First-principles data

formula & space group & theory & remark & net moment per formula unit [μB] \\
\hline
Cs2(O2)(OH)·H2O & P1 & r2SCAN & the magnetic order is undecided & 1.00 \\
TiAl3-type Pd₃V & - & r2SCAN & not the ground state & 1.24 \\
Ni3CoTe8 & R-3 & r2SCAN & - & 0.31 \\
1T-Te₂V & #164 & vdW-DF-cx & other calculations of this phase find no net moment & 0.72 \\
Hg₂U & #191 & PBEsol+SOC & other calculations of this phase find no net moment & 2.96 \\
Ga₃In₂N₅ & #4 & r2SCAN & - & 0.00 \\
Ca₂CuNi₂O₁₂V₃ & #15 & r2SCAN+U & the magnetic order is undecided & 0.00 \\
HIr₃Sc & #221 & r2SCAN & - & 0.00 \\
Hg₆Po₄S₄Si & #216 & r2SCAN+rVV10 & - & 0.00 \\
Na₃O₁₈Rh₉Y₂ & #12 & r2SCAN & - & 0.00 \\
Ni₂STe & #59 & r2SCAN+rVV10 & - & 0.00 \\
LaIrI & P63/mmc & r2SCAN+rVV10 & - & 0.00 \\
BCoRu & #69 & PBE & another spin order may be lower & 1.52 \\
In₄PtRh₃ & #229 & r2SCAN+rVV10 & - & 0.00 \\
I₂N₂NbY & #13 & r2SCAN+D4 & - & 0.00 \\
CuMg2BSe4 & Pc & r2SCAN+rVV10 & - & 0.00 \\
RhY₂ & #140 & r2SCAN & the magnetic order is undecided & 0.44 \\
Ge₂O₆Ta & #148 & r2SCAN & - & 0.00 \\
CeFTe & #129 & PBEsol & another spin order may be lower & 0.98 \\
Sr4Ag2HgCd3V6O24 & C2/c & r2SCAN & - & 0.00 \\
MnNb₂ & #140 & WC & - & 0.78 \\
S₂SnTa & #194 & vdW-DF3-opt2 & - & 0.00 \\
CaO₄Ru & #88 & r2SCAN+rVV10 & - & 0.00 \\
L12 CoPt₃ & - & rVV10 & - & 3.02 \\